DFT results

CaPbSn2Cl8 (P-1) was studied in r2SCAN+rVV10, where its volume of the unit cell equals 351.4 Å³, its number of atoms in the cell equals 12 and its volume per atom equals 29.28 Å³.